compound	space group	functional	result
CaNiF6	R-3	r²SCAN+U	cell volume V (hexagonal axes) 306.2 Å³; number of formula units Z 3; volume per atom 12.76 Å³
Hf3GeO8	I-42m	r²SCAN+D3(BJ)	cell volume V (24 atoms) 257.5 Å³; volume per atom 10.73 Å³